B10Ca2Co (Pbam)
functional: r²SCAN
ρλ along the worst axis: 394 ×10⁻¹⁶ Ω m²

elpasolite Cs2F6NaSc (Fm-3m)
functional: r²SCAN
constant-volume specific heat capacity at 298 K: 0.502 J/(g K)

MnO5Se2 (Pbcn)
functional: HSE
calculated band gap: 3.56 eV

Mg3Pd12Al (P4/mmm)
functional: r²SCAN
C_abs/V of a small sphere in water (400–700 nm): 17 μm²/μm³
C_abs/V of a small sphere in water (700–1350 nm): 5.4 μm²/μm³

B2CrRe (Amm2)
functional: HISS
S-wave velocity of the polycrystalline material: 4.297 km/s
elastic Debye temperature θ_D: 685.8 K

CaCo2NSi2 (I4/mmm), B dopant on a N site (B_N), 1 of 5 replaced
functional: r²SCAN
a: 3.728 angstrom
unit-cell parameter c: 11.85 angstrom
avg. dopant–NN distance (2 neighbors): 1.862 angstrom
change in average atomic volume: 1.694 %

AlPtV6 (Pm-3)
functional: BLYP
near-Fermi-level density of states (DOS, window half-width ≈ 0.2 eV): 1.421 states/eV per atom

α-molybdenum trioxide
functional: r2SCAN+rVV10
electron effective mass: 1.10 m₀

GeSiTa10 (C2/m)
functional: HSE
near-Fermi-level density of states (DOS, window half-width ≈ 0.4 eV): 0.556 states/eV per atom

zincblende gallium arsenide, Si–O defect pair (Si_Ga–O_As)
functional: HSE
remark: O_As–Si_Ga(-2) has rearranged away from the named sites; the host may rearrange around O_As(-1)
E_b for Fermi level at the conduction band minimum (energy cost of separating the pair): 1.17 eV

CuF4Pd (P21/c), 300 K
functional: r2SCAN+rVV10
lattice thermal conductivity along the a axis within a single 100 nm grain: 6.6 W/(m K)
κ_L along b in a single 100 nm grain: 3.2 W/(m K)
single-grain lattice thermal conductivity κ_l (c axis, 100 nm grain): 1.2 W/(m K)

GeI6K2O18 (R-3), H at an interstitial site (H_i)
functional: r2SCAN with HSE06 band edges
spectral width of the emission at room temperature (h⁺ capture, initial q = -1): 0.59 eV

Ag2AlLaPb (I4mm), superlattice period 1 + 1
functional: SCAN
near-Fermi-level density of states (DOS, window half-width ≈ 0.4 eV): 0.375 states/eV per atom

NaMo3Se3 (P63/m)
functional: Boltzmann equation in r2SCAN+rVV10
remark: without scattering by electrons
highest-to-lowest directional ratio of lattice thermal conductivity κ_l at room temperature obtained by solving the BTE with r2SCAN force constants: 12.57
r2SCAN BTE phonon thermal conductivity κ_ph in the direction of poorest heat conduction at room temperature: 0.72 W/(m K)
mean phonon thermal conductivity κ_ph at room temperature calculated using r2SCAN with van der Waals corrections: 3.48 W/(m K)

MgNiCu2 (I4/mmm)
functional: r²SCAN
absorptive part of the interband relative permittivity at 3 eV: 8.5
absorptive part of the interband relative permittivity at 5 eV: 6.3

zircon-type ZrSiO4, H–P defect pair (H_i–P_Si)
functional: HSE
E_b for Fermi level at the valence band maximum (energy cost of separating the pair): -0.34 eV
E_b for Fermi level in the middle of the gap (energy cost of separating the pair): -0.34 eV
E_b for neutral pair from neutral constituents (energy cost of separating the pair): 2.89 eV